| compound | symmetry | functional | result |
|---|---|---|---|
| Lu3TaO7 (lutetium tantalum oxide) | C2221 | DFT (r2SCAN) | cell volume V (44 atoms) 561.0 Å³; volume per atom 12.75 Å³ |
| intermetallic PdZn5 | Cmmm | DFT (r2SCAN) | volume of the unit cell 166.6 Å³; number of atoms in the cell 12; volume per atom 13.88 Å³ |
| MgBi2O6 (magnesium bismuth oxide) | P42/mnm | AM05 | unit-cell volume 234.3 Å³; number of formula units Z 2 |
| BaHfNCl | R3m | PET-MAD-S 1.6 (machine-learned potential) | unit cell volume (hexagonal axes, Z = 3) 239.0 Å³ |
| CdZnGeO4 | Imma | DFT-PBEsol | unit cell volume (Z = 4) 323.7 Å³; volume per atom 11.56 Å³ |
| Ba2HfS4 (barium hafnium sulfide) | I4/mmm | DFT (r2SCAN) | unit cell volume 386.7 Å³; number of formula units Z 2; volume per atom 27.62 Å³ |
| Zr8SiC3 | R-3m | DFT (r2SCAN) | volume of the conventional unit cell (hexagonal axes) 683.0 Å³; number of atoms in the cell 36 |
| Hf2PdP2 (hafnium palladium phosphide) | P63/mmc | MACE-MPA-0 (machine-learned potential) | conventional cell volume 168.7 Å³; number of atoms in the cell 10 |
| Mn15IrO48Cl16 | Pm | HSE06+D3 | conventional cell volume 1427 Å³; number of atoms in the cell 80; volume per atom 17.84 Å³ |
| Zn2OSe | I-42d | hybrid DFT (HSE06) | unit cell volume (Z = 4) 266.2 Å³ |
| AgTlGeCl6 | P312 | AM05 | unit cell volume (9 atoms) 262.2 Å³ |
| OsAsP | Pmn21 | r2SCAN+rVV10 | cell volume V 94.68 Å³; number of formula units Z 2 |
| intermetallic CaSc2 | I4/mmm | DFT (r2SCAN) | unit cell volume (Z = 2) 180.1 Å³; volume per atom 30.01 Å³ |
| SnGeO4 | Pmmm | DFT (r2SCAN) | unit cell volume (12 atoms) 129.7 Å³ |
| intermetallic WCo | Pmma | DFT-PBEsol | unit cell volume (4 atoms) 50.90 Å³ |
| CdHg3Tl4Cl4 | I-42m | hybrid DFT (HSE06) | cell volume (24 atoms) 763.3 Å³ |
| tetragonal GeO2 | - | rigid-ion Morse (force field) | conventional cell volume 56.42 Å³; number of atoms in the cell 6 |
| Cd3GaN | Pm-3m | RPBE | volume of the unit cell (5 atoms) 102.5 Å³ |
| NbCuCo4 | F-43m | DFT-PBEsol | unit cell volume (24 atoms) 277.5 Å³ |
| intermetallic Mo4Co2NiAg | Pmm2 | SevenNet-0 (machine-learned potential) | volume of the unit cell (16 atoms) 224.7 Å³ |
| Si4O5(PO4)2 | P-1 | DFT (r2SCAN) | unit cell volume 259.9 Å³; number of atoms in the cell 19; volume per atom 13.68 Å³ |
| NiMnO2 (nickel manganese oxide) | R-3m | DFT (r2SCAN) | volume of the conventional unit cell (hexagonal axes, Z = 3) 117.4 Å³ |
| InSbF6 | R-3 | r2SCAN+rVV10 | volume of the unit cell (hexagonal axes, Z = 3) 367.2 Å³ |
| cubic ZnIn2S4 | - | DFT-PBEsol | unit cell volume 1186 Å³; number of formula units Z 8 |
| VBiO5 | C2/c | PET-OMAD-S (machine-learned potential) | unit cell volume 441.3 Å³; number of atoms in the cell 28 |
| FeAl2Ge (iron aluminum germanide) | Amm2 | DFT (r2SCAN) | conventional cell volume (8 atoms) 123.0 Å³ |
| NiAl | R-3m | DFT-PBE | volume of the conventional unit cell (hexagonal axes, 6 atoms) 75.63 Å³ |
| intermetallic La8Zn2Al | C2/m | DFT (r2SCAN) | unit cell volume (22 atoms) 695.4 Å³; volume per atom 31.61 Å³ |
| Hf3Zr5Al4 | Cm | DFT (r2SCAN) | volume of the unit cell (24 atoms) 498.9 Å³ |
| ordered Al0.5In0.5N | P4/mmm | DFT-PBEsol | cell volume V (4 atoms) 42.90 Å³ |
| intermetallic RhPd4Ni4 | I4/mmm | r2SCAN+rVV10 | unit-cell volume 232.5 Å³; number of formula units Z 2; volume per atom 12.92 Å³ |
| IF5 | I4 | vdW-DF-cx | cell volume V (Z = 2) 204.5 Å³ |